LDA run on hexagonal NaBC [P-6m2] finished: cell volume V = 27.48 Å³, number of formula units Z = 1